{"compound": "Nb2MoAl", "space_group": "P4/mmm", "method": "PET-MAD-S 1.6 (machine-learned potential)", "cell volume [Å³]": 67.21, "number of atoms in the cell": 4}
{"compound": "Sr3VN3", "space_group": "Cmcm", "method": "PET-OMat-S (machine-learned potential)", "cell volume [Å³]": 531.8, "number of atoms in the cell": 28}